| Crystal | Symmetry | Case | Method | Remark | Result | experiment |
|---|---|---|---|---|---|---|
| ordered Sr0.5Ca0.5O2 | No. 12 | - | r2SCANh | - | electronic dielectric constant 3.05; lowest optical phonon frequency ω_opt(Γ) -84 cm^-1; highest zone-centre vibrational frequency including the LO shift 954 cm^-1 | - |
| CaY2InO (calcium yttrium indium oxide) | No. 123 | - | r²SCAN | - | plasma frequency 2.96 eV; square root of the mean-square Fermi velocity 4.29 ×10⁵ m/s; ρ·λ 24.3 ×10⁻¹⁶ Ω m²; minimum plasma frequency 2.41 eV; largest principal plasma frequency 3.21 eV; electrical resistivity times electron mean free path (ρ·λ) for transport along the best axis 20.6 ×10⁻¹⁶ Ω m² | - |
| Pd2Si (palladium silicide) | No. 189 | - | r2SCAN with spin–orbit coupling | The undoped crystal's own electrons and holes change the coefficient by 10 μV/K or more up to 10²¹ per cm³ at 300 K, up to 10²¹ at 600 K and up to 10²¹ at 900 K, and the second set's often at heavier doping and lower temperature too. Those values hang on the overlap, and on giving electrons and holes the same relaxation time. HSE06 gives these bands no gap | Seebeck coefficient S_a of the undoped material at 300 K 4 μV/K; Seebeck coefficient S_a of the undoped material at 600 K 7 μV/K; Seebeck coefficient S_a of the undoped material at 900 K 10 μV/K; undoped thermopower at 300 K with ∇T along c 8 μV/K; undoped thermopower at 600 K with ∇T along c 16 μV/K; undoped thermopower at 900 K with ∇T along c 23 μV/K | - |
| K2TeAt6 | No. 87 | - | r²SCAN | - | theoretical direct gap E_g,dir 1.484 eV | - |
| PbU2S5 (lead uranium sulfide) | No. 14 | - | r²SCAN | - | shear modulus 29.7 GPa; tensile modulus 74.9 GPa; Poisson's coefficient ν 0.26; density 7.52 g cm⁻³; bulk modulus under hydrostatic loading 51.8 GPa; A^U 0.14 | PbU2S5 (orthorhombic): density 7.75 g/cm³ (calculated from X-ray cell) |
| NaNbO2 (sodium niobium oxide) | No. 194 | mobile electrons | HSE06 with spin–orbit coupling | - | Seebeck coefficient at 900 K and a carrier concentration of 1e+18 cm⁻³ -830 μV/K; Seebeck coefficient at 900 K and a carrier concentration of 1e+19 cm⁻³ -632 μV/K; Seebeck coefficient at 900 K and a carrier concentration of 1e+20 cm⁻³ -434 μV/K; Seebeck coefficient at 900 K and a carrier concentration of 1e+21 cm⁻³ -240 μV/K | - |
| Ba2Zn3Ge5 (barium zinc germanide) | No. 72 | - | r²SCAN | - | 5d-projected local density of states at the Fermi level per eV per barium atom 0.20; 3d-projected local density of states at the Fermi level per eV per zinc atom 0.013; 4s-projected local density of states at the Fermi level per eV per germanium atom 0.058; 4p-projected local density of states at the Fermi level per eV per germanium atom 0.35 | - |
| Ca2Hf7O16 (calcium hafnium oxide) | No. 148 | - | r²SCAN | - | maximum polar-mode LO frequency ω_LO 745 cm^-1 | - |
| monoclinic Y2O3 | C2/m | C on O's site, site 2a at 0 0 0, in the growth that favours it most | r2SCAN with HSE06 band edges | - | charge-state +4 formation energy (E_F at the VB maximum) -6.64 eV; charge-state +3 formation energy (E_F at the VB maximum) -4.40 eV; charge-state +1 formation energy (E_F at the VB maximum) 0.70 eV; charge-state 0 formation energy (E_F at the VB maximum) 3.03 eV; charge-state -1 formation energy (E_F at the VB maximum) 5.95 eV; charge-state -2 formation energy (E_F at the VB maximum) 9.59 eV | - |
| Fe-Co-Rh compound Fe6CoRh | No. 65 | - | r²SCAN | - | 3d-projected local density of states at the Fermi level per eV per iron atom 0.26; 3d-projected local density of states at the Fermi level per eV per cobalt atom 0.17; 4d-projected local density of states at the Fermi level per eV per rhodium atom 0.20 | - |
| Lu-Ir-Al compound LuIrAl | No. 189 | under biaxial strain of -2.4% in the (0001) plane | GGA-PBEsol | - | V/N 18 Å³/atom | - |
| Fe3PtN | Pm-3m | - | r²SCAN | - | bulk modulus under hydrostatic loading 219 GPa | - |